Computed values

| Crystal | Symmetry | Case | Method | Remark | Result |
|---|---|---|---|---|---|
| Ca3Pd2Au | Cmmm | - | r²SCAN | - | 44 component of the elastic stiffness tensor in Voigt notation 27.4 GPa; 55 component of the elastic stiffness tensor in Voigt notation 27.4 GPa; 66 component of the elastic stiffness tensor in Voigt notation 25.4 GPa |
| YMgPd2As2 | P63/mmc | - | r²SCAN | - | 11 component of the elastic stiffness tensor in Voigt notation 193 GPa; 12 component of the elastic stiffness tensor in Voigt notation 130 GPa; 13 component of the elastic stiffness tensor in Voigt notation 57.8 GPa; 33 component of the elastic stiffness tensor in Voigt notation 116 GPa; 44 component of the elastic stiffness tensor in Voigt notation 25.0 GPa |
| Cs2SrSnBr6 | No. 123 | - | HSE06 | - | calculated E_g 1.7 eV |
| Zr4C3P | No. 194 | - | r²SCAN | - | avg. Bader charge (Zr) 1.93 e; avg. Bader charge (C) -2.07 e; avg. Bader charge (P) -1.52 e |
| Y2Zr | I4/mmm | - | r²SCAN | metallic, and in good metals electrons carry most of the heat | bulk/shear modulus ratio 1.83; P-wave velocity V_P 3.74 km/s; shear-wave speed c_s 2.10 km/s; average speed of sound 2.34 km/s; Debye temp. 224 K; κ_ph,min 0.46 W/m-K |
| La2NiCu | No. 38 | - | HSE06 | - | lowest q = 0 optical phonon frequency ν_opt (minus sign if imaginary) 65.50 cm-1 |
| Ba2SrS3 | No. 71 | - | r²SCAN+rVV10 | - | bulk/shear modulus ratio 1.68; P-wave velocity V_P 4.60 km/s; shear-wave speed c_s 2.65 km/s; average speed of sound 2.94 km/s; Debye temp. 279 K; κ_ph,min 0.56 W/m-K |
| Ca2Zn6Sn | No. 164 | - | r²SCAN | - | calculated band gap with SOC 0.00 eV |
| cubic SrTiO3 | - | point defect La_Sr, under the most favorable growth conditions for the defect | r²SCAN with HSE06 band edges | further charges may be stable; The perfect crystal gains by a distortion that a defect or a carrier set off in another calculation, so it is probably unstable at 0 K, and these numbers are for the undistorted form | defect formation energy E^f for a mid-gap Fermi level -1.47 eV |
| Ga2AlN3 | Imm2 | - | Boltzmann equation in r²SCAN | - | ratio of coherence conductivity κ_c to total lattice thermal conductivity κ_L at room temperature (BTE with the r2SCAN functional) 0.07 %; lattice thermal conductivity anisotropy ratio κ_max/κ_min at room temperature (BTE, r2SCAN) 1.31; smallest principal value of the lattice thermal conductivity tensor at room temperature from the Boltzmann transport equation with r²SCAN 114.26 W/m-K; r2SCAN BTE mode-averaged phonon linewidth normalized by frequency at room temperature 0.33 %; isotropic average of the lattice thermal conductivity at room temperature at the r2SCAN level 127.0 W/m-K |
| Zn4BeS5 | No. 119 | evaluated at temperature T = 300 K | r²SCAN | - | upper cut-off frequency enclosing 50% of the integrated spectral thermal conductivity κ(ω) 50 cm-1; upper cut-off frequency enclosing 90% of the integrated spectral thermal conductivity κ(ω) 100 cm-1 |
| α-Al2O3 | R-3c | Cl on O's site next to interstitial H | HSE06 | a lower state of Cl_O–H_i(+3) may be missing | (+3/+2) level relative to the valence band maximum 0.38 eV; (+3/+2) level's depth below the conduction band minimum 7.73 eV |
| V2MoB6 | No. 191 | - | r²SCAN | - | ΔE_f -0.6 eV/atom |
| C40H24N2Ni2O10 | P-1 | - | r²SCAN+rVV10 | - | 44 component of the elastic stiffness tensor in Voigt notation 4.0 GPa; 55 component of the elastic stiffness tensor in Voigt notation 17.5 GPa; 66 component of the elastic stiffness tensor in Voigt notation 6.9 GPa; 14 component of the elastic stiffness tensor in Voigt notation 5.2 GPa; 15 component of the elastic stiffness tensor in Voigt notation -6.7 GPa; 16 component of the elastic stiffness tensor in Voigt notation 1.6 GPa |
| ErRuGa3 | No. 221 | - | r²SCAN | - | absorptive part of the interband relative permittivity at 3 eV 14; absorptive part of the interband relative permittivity at 5 eV 11 |
| Zr2TiGe | Cmcm | - | GGA-PBEsol | - | density of states N(E) averaged over approximately E_F ± 0.2 eV 0.842 states/eV per atom |
| Bi2Se3 on GaS | - | - | r²SCAN+rVV10 with HSE06 band edges | this method failed a lab check: barrier for holes | valence band offset ΔE_v (positive if lower in Bi2Se3) -0.513 eV |
| AuAl2(111)–single-layer SnS2 interface | - | - | r²SCAN+rVV10 | the sheet didn't stay whole | unrelaxed W_sep 2.584 J/m2; sheet-to-surface distance 1.618 Å; work function Φ of the contact 4.565 eV |
| CuTh2(PO4)3 | No. 15 | - | HSE06 | - | calculated minimum direct band gap 4.89 eV; calculated band gap with SOC 4.89 eV; calculated lowest direct bandgap including spin-orbit interaction 4.89 eV |
| Ta5GeB2 | No. 140 | - | r²SCAN | - | root-mean-square displacement of tantalum along the c axis at 298 K 0.047 Å; rms thermal displacement of Ta atoms normal to the c axis at 298 K 0.047 Å; root-mean-square displacement of germanium along the c axis at 298 K 0.055 Å; rms thermal displacement of Ge atoms normal to the c axis at 298 K 0.052 Å; root-mean-square displacement of boron along the c axis at 298 K 0.065 Å; rms thermal displacement of B atoms normal to the c axis at 298 K 0.068 Å |
| La2ReO5 | I4/m | - | r²SCAN | - | volume 15 Å³/atom |
| NiTaO4 | I41md | - | HSE06 | - | high-frequency dielectric constant 7.04; RI 2.65; birefringence δ 0.580; reflectivity below the band gap 0.205; optical polarizability 10.3 Å³ per formula unit |
| TlHg3Se2 | No. 12 | - | r²SCAN+rVV10 | - | average Bader volume of Tl 28.9 Å3; average Bader volume of Hg 26.5 Å3; average Bader volume of Se 28.4 Å3 |
| Mg(VO)4(PO4)4 | No. 1 | - | r²SCAN+U | - | electron DOS mass m_de 6.3 m_0; 300 K effective density of conduction-band states N_C 3.9e+20 cm⁻³; energy difference from the first conduction band to the next with the same spin 0.10 eV; energy separation to the opposite-spin conduction band minimum 0.02 eV; effective hole mass 8.2 m_0; hole DOS mass m_dh 7.9 m_0 |
| In2Si1.8Ge0.2O7 | No. 12 | statistically disordered mixed crystal | r²SCAN | - | mean nearest-neighbour Si–O distance 1.63 Å; mean nearest-neighbour Ge–O distance 1.73 Å |
| LiZr2TaC2S2 | No. 186 | - | r²SCAN | - | crystal density 6.62 g cm⁻³; E_hull (compound itself excluded from the hull) 40 meV atom⁻¹; E_coh 6.55 eV/atom; electronic density of states at the Fermi level N(E_F) 0.11 per eV per atom |
| interface of BiScO3 with Sr0.5Pb0.5Hf0.5Ti0.5O3 on Sr0.5Pb0.5Hf0.5Ti0.5O3(001) | - | - | a dielectric-dependent hybrid + SOC | this method failed a lab check: barrier for electrons | conduction band offset ΔE_c (positive if lower in BiScO3) -0.067 eV |
| Hf3Nb2Ga3 | No. 193 | - | r²SCAN | - | CIELAB lightness 79; color coordinate a* -3; CIE b* 5; C* value in CIELAB color space 6 |
| hexagonal SrCuAs(0001) deposited on hexagonal WSe2(0001) | - | - | r²SCAN+rVV10 | - | ideal work of separation 0.60 J/m2; minimum interfacial distance 3.10 Å; interfacial dipole -2.24 eV |
| KCu6Cl12 | No. 148 | - | HSE06 | - | calculated energy gap for one spin direction 5.51 eV |
| NdIrH6 | No. 166 | - | r²SCAN | 4f levels left out | energy above the convex hull 0.0 meV atom⁻¹; crystal density 7.91 g cm⁻³; SOC-corrected formation energy -0.550 eV/atom |
| Zr3IrPt2Zn3 | No. 189 | - | r²SCAN | metallic, and in good metals electrons carry most of the heat | bulk/shear modulus ratio 4.15; P-wave velocity V_P 4.03 km/s; shear-wave speed c_s 1.72 km/s; average speed of sound 1.94 km/s; Debye temp. 224 K; κ_ph,min 0.62 W/m-K |